r²SCAN gives Mg2ZnO3 in Cc a zz component of the Zn electric-field-gradient tensor in its principal axis system of 0.33 ×10²¹ V/m², an EFG asymmetry parameter η at the Zn site of 0.80, a magnitude of CQ(Zn) of 0.960 MHz and a highest nuclear quadrupole resonance frequency of zinc of 0.262 MHz.

r²SCAN+U+rVV10 predicts that cesium iron oxide (Cs₅FeO₄) in P2₁/c has a zz component of the Fe electric-field-gradient tensor in its principal axis system of -1.65 ×10²¹ V/m² and an EFG asymmetry parameter η at the Fe site of 0.58.

r²SCAN gives cesium silver lead fluoride (Cs₂AgPbF₆) in Fm3̄m a zz component of the Cs electric-field-gradient tensor in its principal axis system of 0.00 ×10²¹ V/m², a zz component of the Ag electric-field-gradient tensor in its principal axis system of 0.00 ×10²¹ V/m², a zz component of the Pb electric-field-gradient tensor in its principal axis system of 0.00 ×10²¹ V/m², a zz component of the F electric-field-gradient tensor in its principal axis system of 10.1 ×10²¹ V/m² and an EFG asymmetry parameter η at the F site of 0.00.

r²SCAN gives silver bismuth sulfide (Ag₅BiS₄) in Pmmn a zz component of the Bi electric-field-gradient tensor in its principal axis system of -25.0 ×10²¹ V/m², an EFG asymmetry parameter η at the Bi site of 0.73, a magnitude of CQ(Bi) of 255 MHz and a highest nuclear quadrupole resonance frequency of bismuth of 40.7 MHz.